First-principles data

Hf4VS8Se2 in Cm
functional: rVV10
conventional cell volume: 675.2 Å³
number of atoms in the cell: 30

orthorhombic LaBO3 in Pnma, #62
functional: r2SCAN
conventional cell volume: 248.0 Å³
number of formula units Z: 4

tetragonal Mg3BeN2O in P4/mmm, #123
functional: HISS
unit cell volume (7 atoms): 70.65 Å³

trigonal Na2Mg2Zr8Cd3N4 in P3m1, #156
functional: r2SCAN
unit cell volume (19 atoms): 367.7 Å³

triclinic BaLa2Ga2As4 in P-1, #2
functional: r2SCAN
cell volume V (18 atoms): 503.1 Å³

wurtzite AlSb
functional: AM05
unit cell volume (Z = 2): 118.7 Å³

tetragonal MgLi2SbS4 in I-42m, #121
functional: PET-OMat-S (machine-learned potential)
cell volume (16 atoms): 373.5 Å³

orthorhombic Cd(OH)F in P2_12_12_1, #19
functional: r2SCAN
unit cell volume: 183.4 Å³
number of atoms in the cell: 16